At the r²SCAN level, chalcopyrite silver thioaluminate (space group I-42d, tetragonal) (remark: signs depend on the cell's orientation) shows a linear EO (Pockels) coefficient r41 of -1.65 pm/V and a linear EO (Pockels) coefficient r63 of -1.63 pm/V. According to HSE06 + spin-orbit coupling, hole carriers in marcasite-type ruthenium diantimonide has a (PF/τ)_max (300 K) of 25 ×10¹⁰ W/(m K² s), a (PF/τ)_max (600 K) of 80 ×10¹⁰ W/(m K² s) and a (PF/τ)_max (900 K) of 130 ×10¹⁰ W/(m K² s). According to r²SCAN+rVV10, UBa2Rb3Se6 (space group C2/m, monoclinic) has an occupation n_4p per Rb atom of 6.0, a centre of gravity of the occupied Rb 4p states with respect to the top of the valence band of -10.40 eV, an occupation n_5p per Ba atom of 6.0, a centre of gravity of the occupied Ba 5p states with respect to the top of the valence band of -12.05 eV, an occupation n_6d per U atom of 2.6 and an occupation n_5f per U atom of 2.8. At the r²SCAN+rVV10 level, Bi4Ca2Ba3 (space group C2/m, monoclinic) shows a calculated electronic band gap Eg with SOC included of 0.00 eV. According to r²SCAN shifted to the HSE06 gap, Np3Na3GeS8 (space group R-3m, rhombohedral) has a real part of the refractive index at 589 nm with the electric field perpendicular to c of 2.38 and a c-axis refractive index at 589 nm of 2.35. At the r²SCAN level, Cu2Ca2SrSi2 (space group R-3m, rhombohedral) shows an ε2^inter(0.5 eV) of 17, an ε2^inter(0.75 eV) of 8.5, an ε2^inter(1 eV) of 9.7, an ε2^inter(1.25 eV) of 8.9, an ε2^inter(1.5 eV) of 6.2 and an ε2^inter(2 eV) of 24. At the r²SCAN level, InSr3Li2 (space group P-3m1, trigonal) shows a real part of the dielectric function at 633 nm of -1.4 and an imaginary permittivity ε″ at 633 nm of 8.2. At the r²SCAN level, TiPdMnSe4 (space group Cm, monoclinic) shows a bulk resistivity times mean free path along the axis where the product is largest of 36.7 ×10⁻¹⁶ Ω m² and a spin polarization P of the electric current of 13 %. According to HSE, interstitial H in Tb3WO6(BO3) (space group P63) (remark: 4f levels left out) has an E(0/+1) - E_VBM of 3.93 eV, an E_CBM - E(0/+1) of 0.93 eV, an E(-1/0) - E_VBM of 4.22 eV and an E_CBM - E(-1/0) of 0.64 eV. At the vdW-DF-cx level, Hg6Cs2S7 (space group P42nm, tetragonal) shows a formation energy of -0.46 eV/atom. According to r²SCAN+rVV10 with HSE06 band edges, antimony incorporated on the germanium sublattice in ordered CdGe0.5Si0.5As2 (space group I-4, tetragonal) has an E(0/+1) - E_VBM of 1.00 eV and an E_CBM - E(0/+1) of 0.01 eV. At the r²SCAN+rVV10 level, K2IBr (space group R-3m) shows an average volume of potassium atoms by Bader partitioning of 22.5 Å^3, an average volume of iodine atoms by Bader partitioning of 60.5 Å^3 and an average volume of bromine atoms by Bader partitioning of 49.6 Å^3.